1. Sr3ReO6 (P21/c): r2SCAN hull distance 24 meV per atom, cohesive energy per atom 5.68 eV/atom, Fermi-level density of states 0.09 per eV per atom, band-structure Sommerfeld coefficient γ_band 2.1 mJ/(mol K²), density 6.17 g/cm³, heat of formation with spin-orbit effects included -2.679 eV/atom
2. orthorhombic HfPtAu2 (Pmmn, No. 59): r2SCAN hull distance 21 meV per atom, cohesive energy per atom 5.44 eV/atom, Fermi-level density of states 0.38 per eV per atom, band-structure Sommerfeld coefficient γ_band 3.64 mJ/(mol K²), density 18.35 g/cm³, heat of formation with spin-orbit effects included -0.724 eV/atom
3. orthorhombic TbPtSi (Pnma, No. 62): r2SCAN (remark: 4f levels left out) hull distance 11 meV per atom, Fermi-level density of states 0.42 per eV per atom, band-structure Sommerfeld coefficient γ_band 2.97 mJ/(mol K²), density 11.31 g/cm³, heat of formation with spin-orbit effects included -1.268 eV/atom
4. TiPtCuZn (F-43m): r2SCAN hull distance 38 meV per atom, cohesive energy per atom 4.48 eV/atom, Fermi-level density of states 0.70 per eV per atom, band-structure Sommerfeld coefficient γ_band 6.56 mJ/(mol K²), density 10.94 g/cm³, heat of formation with spin-orbit effects included -0.545 eV/atom
5. hexagonal Zr3PtAl3Si2 (P-62m, No. 189): r2SCAN hull distance 87 meV per atom, cohesive energy per atom 5.62 eV/atom, Fermi-level density of states 0.62 per eV per atom, band-structure Sommerfeld coefficient γ_band 13.23 mJ/(mol K²), density 6.55 g/cm³, heat of formation with spin-orbit effects included -0.851 eV/atom
6. Sr3Cu2Zn2As4 (P-3m1): r2SCAN heat capacity at constant volume (50 K) 101 J/(mol K), heat capacity at constant volume (100 K) 200 J/(mol K), heat capacity at constant volume (200 K) 252 J/(mol K), heat capacity at constant volume (298 K) 264 J/(mol K), heat capacity at constant volume (600 K) 272 J/(mol K), heat capacity at constant volume (1000 K) 274 J/(mol K)
7. orthorhombic Ni5Al3 (Cmmm, No. 65): r2SCAN frequency of the lowest Γ-point optical mode (negative values denote imaginary frequencies) 126.0 1/cm, direction-averaged CLTE at 300 K 10.29 10⁻⁶/K, mean Gruneisen parameter ⟨γ⟩ (300 K) 1.758, Cp at 300 K 182.32 J/(mol K), S at 298.15 K 198.96 J/(mol K)
8. cubic PdCuSc2 (Fm-3m, No. 225): PBEsol frequency of the lowest Γ-point optical mode (negative values denote imaginary frequencies) 80.05 1/cm, direction-averaged CLTE at 300 K 13.41 10⁻⁶/K, mean Gruneisen parameter ⟨γ⟩ (300 K) 1.889, Cp at 300 K 99.64 J/(mol K), S at 298.15 K 155.28 J/(mol K)
9. tetragonal SrCuBr4 (I4/mcm, No. 140): PBEsol+DMFT Sommerfeld coefficient γ 11.262 mJ/(mol K²)
10. tetragonal RuNi2Pt2Pd (P4/mmm, No. 123), (001) plane strained biaxially by -1%: PBEsol+DMFT Sommerfeld coefficient γ 32.994 mJ/(mol K²)
11. orthorhombic Ni3IrCo4 (C222, No. 21): PBEsol+DMFT Sommerfeld coefficient γ 144.16 mJ/(mol K²)
12. trigonal IrPt2 (P-3m1, No. 164): PET-OMAD-S (machine-learned potential) frequency of the lowest Γ-point optical mode (negative values denote imaginary frequencies) 85.75 1/cm, direction-averaged CLTE at 300 K 5.510 10⁻⁶/K, linear thermal expansion coefficient perpendicular to the c axis at 300 K 4.247 10⁻⁶/K, linear expansion coefficient α∥c at 300 K 8.037 10⁻⁶/K, mean Gruneisen parameter ⟨γ⟩ (300 K) 1.773, Cp at 300 K 72.93 J/(mol K)
13. cubic Mn15O20Br6 (Fm-3m, No. 225): r2SCAN+U heat capacity at constant volume (50 K) 139 J/(mol K), heat capacity at constant volume (100 K) 357 J/(mol K), heat capacity at constant volume (200 K) 644 J/(mol K), heat capacity at constant volume (298 K) 795 J/(mol K), heat capacity at constant volume (600 K) 955 J/(mol K), heat capacity at constant volume (1000 K) 996 J/(mol K)
14. orthorhombic CaYPt2 (Amm2, No. 38): r2SCAN hull distance 20 meV per atom, cohesive energy per atom 5.54 eV/atom, Fermi-level density of states 0.42 per eV per atom, band-structure Sommerfeld coefficient γ_band 3.96 mJ/(mol K²), density 9.64 g/cm³, heat of formation with spin-orbit effects included -1.101 eV/atom
15. monoclinic Hf2V3Si4 (P2_1/c, No. 14): r2SCAN hull distance 0.0 meV per atom, cohesive energy per atom 5.85 eV/atom, Fermi-level density of states 0.46 per eV per atom, band-structure Sommerfeld coefficient γ_band 9.81 mJ/(mol K²), density 7.88 g/cm³, heat of formation with spin-orbit effects included -0.801 eV/atom
16. orthorhombic Tb3Au5Zn (Cmcm, No. 63): r2SCAN (remark: 4f levels left out) hull distance 4 meV per atom, Fermi-level density of states 0.64 per eV per atom, band-structure Sommerfeld coefficient γ_band 13.50 mJ/(mol K²), density 13.64 g/cm³, heat of formation with spin-orbit effects included -0.884 eV/atom
17. tetragonal BaIn2Bi (P4/mmm, No. 123): r2SCAN+rVV10 hull distance 140 meV per atom, cohesive energy per atom 3.01 eV/atom, Fermi-level density of states 0.48 per eV per atom, band-structure Sommerfeld coefficient γ_band 4.56 mJ/(mol K²), density 7.53 g/cm³, heat of formation with spin-orbit effects included -0.503 eV/atom
18. rhombohedral Ag7SbTe6 (R3, No. 146): r2SCAN+rVV10 hull distance 59 meV per atom, cohesive energy per atom 2.88 eV/atom, Fermi-level density of states 0.52 per eV per atom, band-structure Sommerfeld coefficient γ_band 17.2 mJ/(mol K²), density 7.45 g/cm³, heat of formation with spin-orbit effects included -0.024 eV/atom
19. Ag12Zn3In (P4/mmm): r2SCAN hull distance 19 meV per atom, cohesive energy per atom 2.60 eV/atom, Fermi-level density of states 0.27 per eV per atom, band-structure Sommerfeld coefficient γ_band 10.1 mJ/(mol K²), density 9.83 g/cm³
20. tetragonal Mg4Pd15Cu (P4/mmm, No. 123): r2SCAN hull distance 14 meV per atom, cohesive energy per atom 3.99 eV/atom, Fermi-level density of states 0.97 per eV per atom, band-structure Sommerfeld coefficient γ_band 46.0 mJ/(mol K²), density 9.74 g/cm³
21. tetragonal CaZnAl3 (I-4m2, No. 119): r2SCAN hull distance 60 meV per atom, cohesive energy per atom 3.12 eV/atom, Fermi-level density of states 0.19 per eV per atom, band-structure Sommerfeld coefficient γ_band 2.25 mJ/(mol K²), density 3.07 g/cm³
22. orthorhombic YRuAl (Pbcm, No. 57): r2SCAN hull distance 19 meV per atom, cohesive energy per atom 5.25 eV/atom, Fermi-level density of states 0.64 per eV per atom, band-structure Sommerfeld coefficient γ_band 4.56 mJ/(mol K²), density 6.17 g/cm³
23. tetragonal MnNi2Pt (P4/mmm, No. 123): r2SCAN hull distance 22 meV per atom, cohesive energy per atom 4.91 eV/atom, Fermi-level density of states 0.47 per eV per atom, band-structure Sommerfeld coefficient γ_band 4.44 mJ/(mol K²), density 12.15 g/cm³, heat of formation with spin-orbit effects included -0.352 eV/atom
24. cubic Ho6Zn23 (Fm-3m, No. 225): r2SCAN hull distance 17 meV per atom, Fermi-level density of states 0.30 per eV per atom, band-structure Sommerfeld coefficient γ_band 20.6 mJ/(mol K²), density 8.48 g/cm³
25. tetragonal Hf2Zn2Al (P4/mbm, No. 127): r2SCAN hull distance 33 meV per atom, cohesive energy per atom 4.19 eV/atom, Fermi-level density of states 0.46 per eV per atom, band-structure Sommerfeld coefficient γ_band 5.40 mJ/(mol K²), density 9.77 g/cm³, heat of formation with spin-orbit effects included -0.334 eV/atom
26. cubic Al16SiSb15 (I-43m, No. 217): r2SCAN, quasi-harmonic to first order, at constant pressure, with the electrons' part, if any r2SCAN-calculated heat capacity Cp at 300 K 733 J/(mol K)
27. hexagonal FeIr5 (P-62m, No. 189): r2SCAN hull distance 69 meV per atom, cohesive energy per atom 6.73 eV/atom, Fermi-level density of states 1.03 per eV per atom, band-structure Sommerfeld coefficient γ_band 14.52 mJ/(mol K²), density 20.17 g/cm³, heat of formation with spin-orbit effects included -0.020 eV/atom
28. TiAl3 (Pmmm): PBEsol frequency of the lowest Γ-point optical mode (negative values denote imaginary frequencies) 105.4 1/cm, direction-averaged CLTE at 300 K 11.93 10⁻⁶/K, mean Gruneisen parameter ⟨γ⟩ (300 K) 1.560, Cp at 300 K 92.28 J/(mol K), S at 298.15 K 98.60 J/(mol K) [experiment: TiAl3 (I4/mmm): linear thermal expansion coefficient 13.5 10⁻⁶/K; TiAl3 (γ, I4/mmm): standard entropy 94.6 J/(mol K) (298 K); TiAl3 (I4/mmm): heat capacity 98.38 J/(mol K) (298 K)]
29. La2W2N5 (P4/mmm): r2SCAN hull distance 5 meV per atom, cohesive energy per atom 6.52 eV/atom, Fermi-level density of states 0.22 per eV per atom, band-structure Sommerfeld coefficient γ_band 4.59 mJ/(mol K²), density 9.71 g/cm³, heat of formation with spin-orbit effects included -1.212 eV/atom
30. monoclinic AgAuSn2 (P2_1/m, No. 11): r2SCAN hull distance 90 meV per atom, cohesive energy per atom 3.18 eV/atom, Fermi-level density of states 0.38 per eV per atom, band-structure Sommerfeld coefficient γ_band 3.64 mJ/(mol K²), density 10.11 g/cm³, heat of formation with spin-orbit effects included 0.017 eV/atom
31. orthorhombic Ca3Cu2O5 (Immm, No. 71), (010) plane strained biaxially by -0.5%: PBEsol+DMFT (remark: doubtful: the run may have ended in a false, metastable or unconverged electronic or spin state) Sommerfeld coefficient γ 29.45 mJ/(mol K²)
32. amorphous zinc tungsten germanium oxide (W/(Zn+W+Ge) = 0.2, Ge/(Zn+W+Ge) = 0.18): r2SCAN+rVV10 (remark: a learned potential made the glass) vibrational entropy at 300 K 2.66 k_B per atom, zero-point energy (ZPE) 67.6 meV per atom